{"compound": "Re1 S4 W1", "space_group": "P6̄m2, hexagonal", "method": "rev-vdW-DF2", "volume of the unit cell (Z = 1) [Å³]": 107.0}